Calculated properties

NdGa<sub>2</sub>Al<sub>2</sub> (space group I4/mmm, #139) / r2SCAN meta-GGA / unit cell volume 195.9 Å³ / number of formula units Z 2
Ti<sub>5</sub>FeOs<sub>2</sub>O (space group P4/mmm, #123) / r2SCAN meta-GGA / unit cell volume (9 atoms) 121.4 Å³ / volume per atom 13.49 Å³
LaYIr2B2N2 (space group P4mm) / r2SCAN meta-GGA / unit cell volume (8 atoms) 108.7 Å³ / volume per atom 13.59 Å³
Rb<sub>2</sub>FeO<sub>3</sub> (space group P2<sub>1</sub>/m, #11) / r2SCAN+U / unit cell volume 203.8 Å³ / number of atoms in the cell 12
Cd2ZnTe3 (space group I-4m2) / r2SCAN meta-GGA / unit cell volume 391.7 Å³ / number of atoms in the cell 12 / volume per atom 32.64 Å³
HfMnFeIn (space group F-43m, #216) / r2SCAN meta-GGA / unit cell volume (Z = 4) 266.9 Å³ / volume per atom 16.68 Å³
W<sub>4</sub>V<sub>3</sub> (space group R-3m, #166) / r2SCAN meta-GGA / unit cell volume (hexagonal axes, Z = 3) 309.9 Å³
hexagonal zirconium monoxide / r2SCAN meta-GGA / unit cell volume 77.30 Å³ / number of atoms in the cell 6 / volume per atom 12.88 Å³